Computed values

| compound | symmetry | functional | result |
|---|---|---|---|
| NiOF<sub>3</sub> | P-1 | r2SCAN+U+rVV10 | shortest O–O distance 1.15 Å; first-neighbor distance r(Ni–F) 1.73 Å |
| Y<sub>2</sub>Si(PO<sub>4</sub>)<sub>2</sub>(P<sub>2</sub>O<sub>7</sub>) | P2<sub>1</sub>2<sub>1</sub>2 | r²SCAN | first-neighbor distance r(P–O) 1.49 Å; first-neighbor distance r(Si–O) 1.62 Å; first-neighbor distance r(Y–O) 2.21 Å |
| Rb6PuO6 | R-3 | r²SCAN | first-neighbor distance r(Pu–O) 2.10 Å; first-neighbor distance r(Rb–O) 2.73 Å |
| Sc<sub>3</sub>CuAl<sub>2</sub> | P4/mmm | r²SCAN | first-neighbor distance r(Sc–Cu) 2.79 Å; first-neighbor distance r(Sc–Al) 2.95 Å |
| ZrRh<sub>4</sub>Ga<sub>3</sub> | R-3m | r²SCAN | first-neighbor distance r(Rh–Ga) 2.50 Å; first-neighbor distance r(Zr–Rh) 2.72 Å |
| C<sub>16</sub>H<sub>14</sub>Cl<sub>2</sub>N<sub>2</sub> | P-1 | r2SCAN+rVV10 | first-neighbor distance r(C–H) 1.08 Å; shortest C–C distance 1.38 Å; first-neighbor distance r(C–N) 1.42 Å; first-neighbor distance r(C–Cl) 1.74 Å |
| Hf<sub>2</sub>AuGa<sub>3</sub> | Cm | r²SCAN | first-neighbor distance r(Au–Ga) 2.50 Å; shortest Ga–Ga distance 2.50 Å; first-neighbor distance r(Hf–Ga) 2.87 Å |
| Cs<sub>2</sub>SnBr<sub>5</sub>F | I4mm | r2SCAN+rVV10 | first-neighbor distance r(Sn–F) 1.97 Å; first-neighbor distance r(Sn–Br) 2.62 Å; first-neighbor distance r(Cs–Br) 3.75 Å |
| AgSbTeSe | P4/mmm | r2SCAN+rVV10 | first-neighbor distance r(Ag–Te) 2.90 Å; first-neighbor distance r(Sb–Se) 2.90 Å |
| Ba<sub>3</sub>Mg<sub>2</sub>Cu<sub>2</sub>Sb<sub>4</sub> | P-3m1 | r2SCAN+rVV10 | first-neighbor distance r(Cu–Sb) 2.69 Å; first-neighbor distance r(Mg–Sb) 2.84 Å; first-neighbor distance r(Ba–Sb) 3.49 Å |
| BaCa(OH)<sub>2</sub>Cl<sub>2</sub> | P3m1 | r²SCAN | first-neighbor distance r(O–H) 0.97 Å; first-neighbor distance r(Ca–O) 2.46 Å; first-neighbor distance r(Ba–O) 2.55 Å; first-neighbor distance r(H–Cl) 2.80 Å |
| Pd<sub>3</sub>Zn<sub>2</sub>Si | Cmmm | r²SCAN | first-neighbor distance r(Pd–Si) 2.52 Å; first-neighbor distance r(Pd–Zn) 2.60 Å |
| Sr<sub>2</sub>CaAlO | P4/mmm | r2SCAN+rVV10 | first-neighbor distance r(Ca–O) 2.33 Å; first-neighbor distance r(Sr–O) 2.62 Å; first-neighbor distance r(Sr–Al) 3.51 Å |
| SrHfGeO<sub>5</sub> | C2/c | r²SCAN | first-neighbor distance r(Ge–O) 1.76 Å; first-neighbor distance r(Hf–O) 2.00 Å; first-neighbor distance r(Sr–O) 2.39 Å |
| SnGe<sub>2</sub>Te<sub>2</sub>Se | Cmc2<sub>1</sub> | r2SCAN+rVV10 | first-neighbor distance r(Ge–Se) 2.52 Å; first-neighbor distance r(Ge–Te) 2.73 Å; first-neighbor distance r(Sn–Se) 2.85 Å |
| Li<sub>4</sub>Pt<sub>2</sub>AlGe | P-4m2 | r²SCAN | first-neighbor distance r(Li–Ge) 2.58 Å; shortest Li–Li distance 2.58 Å; first-neighbor distance r(Li–Pt) 2.60 Å; first-neighbor distance r(Pt–Al) 2.60 Å |
| Mg(BF<sub>4</sub>)<sub>2</sub> | C2/m | r2SCAN+rVV10 | first-neighbor distance r(B–F) 1.34 Å; first-neighbor distance r(Mg–F) 1.96 Å |
| LaOsSi | P4/nmm | r²SCAN | first-neighbor distance r(Os–Si) 2.43 Å; first-neighbor distance r(La–Os) 3.11 Å |
| Rb2TiMoN4 | I-4 | r²SCAN | first-neighbor distance r(Mo–N) 1.85 Å; first-neighbor distance r(Ti–N) 1.90 Å; first-neighbor distance r(Rb–N) 3.07 Å |
| Y<sub>2</sub>MnRu<sub>3</sub> | R-3m | r²SCAN | first-neighbor distance r(Mn–Ru) 2.65 Å; first-neighbor distance r(Y–Ru) 3.12 Å |
| RbMn3Sb5 | P6/mmm | r2SCAN+rVV10 | first-neighbor distance r(Mn–Sb) 2.74 Å; first-neighbor distance r(Rb–Sb) 3.90 Å |
| Fe<sub>2</sub>Sb<sub>3</sub>As | Pm | r²SCAN | first-neighbor distance r(Fe–As) 2.39 Å; first-neighbor distance r(Fe–Sb) 2.54 Å |
| Ti6VSb | Amm2 | r²SCAN | first-neighbor distance r(Ti–V) 2.73 Å; shortest Ti–Ti distance 2.79 Å; first-neighbor distance r(Ti–Sb) 2.84 Å |
| NdOsSi3 | I4mm | r²SCAN | first-neighbor distance r(Os–Si) 2.34 Å; first-neighbor distance r(Nd–Si) 3.10 Å |